tetragonal ZnSe (I4/mmm, #139); rev-vdW-DF2; unit cell volume: 178.9 Å³; number of formula units Z: 4
L12 Pd3Sn; DFT (LDA); unit cell volume (Z = 1): 61.08 Å³
orthorhombic PbSnTe2 (Pmm2, #25); DFT-PBE; unit cell volume: 138.0 Å³; number of formula units Z: 1; volume per atom: 34.50 Å³
tetragonal Ca2Rh (I4/mmm, #139); DFT-r2SCAN; unit cell volume: 161.8 Å³; number of atoms in the cell: 6
triclinic C10H11ClO2 (P-1, #2); r²SCAN+rVV10; unit cell volume (Z = 2): 439.2 Å³
AuBGeO4 (I-4); DFT-r2SCAN; unit cell volume: 170.2 Å³; number of atoms in the cell: 14
GdTiO3 (P63/mmc); MACE-MPA-0 (machine-learned potential); unit cell volume (Z = 2): 131.8 Å³
orthorhombic VAl (Pmma, #51); r²SCAN-L; unit cell volume: 56.30 Å³; number of formula units Z: 2